First-principles data

## Th2C2As (C2/c)
r²SCAN results
conventional cell volume (Z = 4): 409.4 Å³